When rhombohedral Cu3VTe3S(10-11) surface (No. 160) (terminated by half a layer of Cu, with Te beneath and, on the other side, terminated by half a layer of Cu, with 2 Te beneath) is calculated with DFT-r2SCAN, the γ_avg is 0.45 J/m2, the energy of the lowest unoccupied surface state below the CBM is 0.23 eV and the isotropic part of the mean tensile surface stress is 0.2 N/m.
We ran DFT-HSE06 on SnZn4Se5 (I4/mmm) (at 10 GPa) and found that its density of states within about 0.2 eV of the Fermi energy is 0.145 states/eV per atom.
When 2H delafossite silver cobalt oxide is calculated with DFT-HSE06, the calculated band-gap energy is 2.75 eV.
We ran r2SCAN+rVV10 on the 2D heterostructure ZrSSe/MoSi2N4 and found that its interlayer binding energy per unit area is 16.57 meV/Å^2, its d_int is 3.38 Å and its interfacial dipole is 0.133 eV.
When trigonal InBAl2N4 (No. 156) is calculated with DFT (LDA) (remark: doubtful: it includes the strain energy of another functional's geometry), the formation energy is -0.93 eV/atom.
We ran r2SCAN+rVV10 on monoclinic NiRhSe4 (No. 10) and found that its CIELAB lightness is 80, its a* value is 0.00, its CIE b* is 5 and its metric chroma C*ab is 5.
We ran r2SCAN shifted to the HSE06 gap on orthorhombic ZrO2 (zirconium dioxide) (No. 62) and found that its RI at 589 nm (along a) is 2.11, its refractive index along the b axis at 589 nm is 2.14 and its nc(589 nm) is 2.13. When ZrO2 (phase not stated) is measured, the refractive index is 2.13 and the refractive index is 2.19 (average index).
When sulvanite-type copper niobium sulfide (at 600 K) is calculated with DFT-r2SCAN, the phonon frequency below which 50% of the heat is carried is 41 cm-1 and the phonon frequency below which 90% of the heat is carried is 79 cm-1.
When La8Ga2Al (Immm) is calculated with DFT-r2SCAN, the D_calc is 6.28 g cm⁻³.
We ran r2SCAN+rVV10 on AuCH5SBr3 (P1) and found that its N(EF) including spin-orbit coupling is 0.05 per eV per atom.
When monoclinic Ca5Pb2SnBr16 (No. 8) is calculated with HSEsol, the low-frequency dielectric constant is 9.0.
When hexagonal Rb2Ag2SeTe (No. 187) is calculated with DFT (LDA), the formation energy is -0.63 eV/atom.
We ran DFT-r2SCAN on rhombohedral La2Co15Cu2 (No. 166) and found that its worst-axis resistivity scaling figure of merit ρ0 × λ is 19.4 ×10⁻¹⁶ Ω m² and its spin polarization P of the electric current is 68 %.
We ran r2SCAN+rVV10 on tetragonal BaAgAuSb2 (No. 119) and found that its ηQ(Ba) is 0.00, its Ba quadrupolar coupling magnitude is 2.32 MHz, its highest-frequency Ba NQR line is 1.16 MHz, its Vzz(Ag) is -1.95 ×10²¹ V/m² and its ηQ(Ag) is 0.00.
We ran HSE06 with spin–orbit coupling on electrons in Na2TiGeO5 (P4/nmm) and found that its max. power factor/τ (T = 300 K) is 14 ×10¹⁰ W/(m K² s), its max. power factor/τ (T = 600 K) is 19 ×10¹⁰ W/(m K² s) and its max. power factor/τ (T = 900 K) is 19 ×10¹⁰ W/(m K² s).
When Li2AgPuCl6 (R3) is calculated with r2SCAN+U, the atomic volume is 23.3 Å^3/atom.